Crystal; Symmetry; Method; Result
TiV14Cr; Cmmm, No. 65; DFT-r2SCAN; "site moments (Ti) 0.49 μB; site moments (Cr) -1.93 μB"
TlCu2ZrF8; C2/m, No. 12; r²SCAN+U; site moments (Cu) 0.41 μB
CuVO3; Im-3; DFT-r2SCAN; "site moments (V) -0.53 μB; site moments (O) 0.10 μB"
Tl3Ac2PuSe6; C2/m, No. 12; r²SCAN+rVV10; site moments (Pu) 4.84 μB
Mn2Se2S; R-3m, No. 166; r²SCAN+rVV10; "site moments (Mn) 3.90 μB; site moments (Se) -0.14 μB"
FeIr4Zn2Ge; P4/mmm; DFT-r2SCAN; "site moments (Fe) 3.46 μB; site moments (Ir) 0.28 μB"
Sc2Ni9Cu; P4/mmm, No. 123; DFT-r2SCAN; "site moments (Sc) -0.09 μB; site moments (Cu) 0.07 μB"
Nb2Ni3Si; R-3m, No. 166; DFT-r2SCAN; "site moments (Nb) 0.51 μB; site moments (Ni) 0.54 μB"